| crystal | space group | method | D(EF) [per eV per atom] |
|---|---|---|---|
| La2Ag2SnSi | P3m1 | r2SCAN meta-GGA | 0.11 |
| MgPt2Ga | I4/mmm | r2SCAN meta-GGA | 0.20 |